DFT results

Crystal & Symmetry & System & Functional & Result \\
\hline
cassiterite (SnO$_{2}$) & - & +1.5% biaxial strain parallel to (001) & PET-OMat-S (machine-learned potential) & strain energy per atom 4.456 meV/atom; mean biaxial stress (tension positive) 3.651 GPa \\
Zn$_{2}$NCl & P3m1 & +1% biaxial strain parallel to (0001) & SevenNet-0+D3(BJ) (machine-learned potential) & strain energy per atom 2.025 meV/atom; mean biaxial stress (tension positive) 1.874 GPa \\
AlBN2 & P3m1 & -0.8% biaxial strain in the (0001) plane & DFT-PBEsol & strain energy per atom 1.903 meV/atom; mean biaxial stress (tension positive) -4.600 GPa \\
GeSi3 & P3m1 & -2% biaxial strain in the (0001) plane & PET-OMat-S (machine-learned potential) & strain energy per atom 10.93 meV/atom; mean biaxial stress (tension positive) -4.286 GPa \\
cubic perovskite TaKO$_{3}$ & - & -0.75% biaxial strain parallel to (001) & PET-MAD-S 1.6 (machine-learned potential) & strain energy per atom 2.035 meV/atom; mean biaxial stress (tension positive) -3.447 GPa \\
ordered Ga$_{0.75}$Al$_{0.25}$N & P3m1 & shear strain of +3.6% between the [0001] and [1-100] directions & CHGNet 0.3.0 (machine-learned potential) & strain energy per atom 2.778 meV/atom; σ$_{shear}$ 2.136 GPa \\
Zr2N2S & P-3m1 & +2% biaxial strain in the (0001) plane, other dimensions held & PET-MAD-S 1.6 (machine-learned potential) & strain energy per atom 14.40 meV/atom; mean biaxial stress (tension positive) 7.554 GPa \\
Pb4SSeTe2 & Pmm2 & -1.6% biaxial strain in the (010) plane & GFN1-xTB (tight binding) & strain energy per atom 12.65 meV/atom; mean biaxial stress (tension positive) -4.828 GPa \\
cuprite (Cu$_{2}$O) & - & uniaxial strain ∥ [001]: +1.5%, transverse dimensions constant & rigid-ion Morse (force field) & strain energy per atom 0.945 meV/atom; stress along the uniaxial loading direction (positive for tension) 1.540 GPa \\
Zn$_{2}$NBr & Pnma & -1.2% biaxial strain parallel to (100) & MACE-MPA-0+D3(BJ) (machine-learned potential) & strain energy per atom 1.441 meV/atom; mean biaxial stress (tension positive) -1.081 GPa \\
galena (PbS) & Fm-3m & +3% biaxial strain parallel to (001) & DFT-r2SCAN & strain energy per atom 19.89 meV/atom; mean biaxial stress (tension positive) 3.727 GPa \\
zinc-blende AlP & F-43m & +2.4% biaxial strain in the (001) plane, other dimensions held & PBEsol+D3(BJ) & strain energy per atom 13.73 meV/atom; mean biaxial stress (tension positive) 4.421 GPa \\
HgBeS$_{2}$ & R3m & uniaxial [0001] strain of +1.2% & PET-OMat-S (machine-learned potential) & strain energy per atom 1.117 meV/atom; stress along the uniaxial loading direction (positive for tension) 1.496 GPa \\
InN & - & uniaxial [0001] strain of +1% & GFN1-xTB (tight binding) & strain energy per atom 0.538 meV/atom; stress along the uniaxial loading direction (positive for tension) 0.985 GPa \\
GaAl3N4 & I-42m & -4.5% biaxial strain in the (100) plane, other dimensions held & DFT-PBE & strain energy per atom 64.20 meV/atom; mean biaxial stress (tension positive) -22.79 GPa \\
AlB$_{2}$N$_{2}$P & I-4m2 & +1.2% biaxial strain parallel to (001) & PET-MAD-S 1.6 (machine-learned potential) & strain energy per atom 3.085 meV/atom; mean biaxial stress (tension positive) 4.322 GPa \\
B3 BeSe & - & uniaxial [111] strain of -0.75% & DFT-r2SCAN & strain energy per atom 0.529 meV/atom; stress along the uniaxial loading direction (positive for tension) -1.242 GPa \\
marcasite-type RuAs2 & Pnnm & +2% biaxial strain in the (001) plane & DFT-PBEsol & strain energy per atom 16.95 meV/atom; mean biaxial stress (tension positive) 7.974 GPa \\
SnSSe & P3m1 & +1.2% biaxial strain parallel to (0001) & CHGNet 0.3.0+D3(BJ) (machine-learned potential) & strain energy per atom 1.245 meV/atom; mean biaxial stress (tension positive) 0.644 GPa \\
ordered Hf$_{0.25}$Zr$_{0.5}$Ti$_{0.25}$O$_{2}$ & Cmm2 & -4.5% biaxial strain parallel to (001) & PET-OMAD-S+D3(BJ) (machine-learned potential) & strain energy per atom 57.36 meV/atom; mean biaxial stress (tension positive) -17.99 GPa \\
ordered Sc$_{0.5}$In$_{0.5}$N & P4/mmm & shear strain of +3.6% between the [001] and [110] directions & DFT-r2SCAN & strain energy per atom 6.955 meV/atom; σ$_{shear}$ 5.078 GPa \\
rock-salt SrS & Fm-3m & +4.5% biaxial strain parallel to (111) & DFT-PBEsol & strain energy per atom 29.11 meV/atom; mean biaxial stress (tension positive) 3.729 GPa \\
Ca$_{2}$N & R-3m & +0.75% biaxial strain parallel to (0001) & PET-OMAD-S (machine-learned potential) & strain energy per atom 1.016 meV/atom; mean biaxial stress (tension positive) 0.837 GPa \\
Nb3Sb & Pm-3n & -2.4% uniaxial strain along [001] & DFT-PBEsol & strain energy per atom 9.242 meV/atom; stress along the uniaxial loading direction (positive for tension) -7.104 GPa \\
SrGaSiH & P3m1 & +3.6% biaxial strain in the (0001) plane & PBE+D3(BJ) & strain energy per atom 22.74 meV/atom; mean biaxial stress (tension positive) 5.140 GPa \\
wurtzite CdSe & P6$_{3}$mc & -2.4% biaxial strain parallel to (0001) & PET-OMAD-S (machine-learned potential) & strain energy per atom 8.237 meV/atom; mean biaxial stress (tension positive) -2.003 GPa \\
B2 RuSc & - & +1% biaxial strain parallel to (001) & PET-MAD-S 1.6 (machine-learned potential) & strain energy per atom 2.803 meV/atom; mean biaxial stress (tension positive) 2.624 GPa \\
NiSi2 & Fm-3m & +3% shear strain between [001] and [110] & PET-OMAD-S (machine-learned potential) & strain energy per atom 1.860 meV/atom; σ$_{shear}$ 1.558 GPa \\
O1-NiO$_{2}$ & P-3m1 & -1.5% biaxial strain parallel to (0001) & DFT (LDA) & strain energy per atom 6.025 meV/atom; mean biaxial stress (tension positive) -7.160 GPa \\
rock-salt YAs & Fm-3m & -1.5% biaxial strain parallel to (001) & DFT-PBEsol & strain energy per atom 7.648 meV/atom; mean biaxial stress (tension positive) -3.567 GPa \\
InZnScO$_{4}$ & R3m & shear strain of +4.5% between the [0001] and [11-20] directions & DFT-PBEsol & strain energy per atom 4.117 meV/atom; σ$_{shear}$ 2.334 GPa \\
antifluorite Rb$_{2}$S & Fm-3m & uniaxial strain ∥ [001]: +2.25%, transverse dimensions constant & PW91 & strain energy per atom 2.179 meV/atom; stress along the uniaxial loading direction (positive for tension) 0.775 GPa \\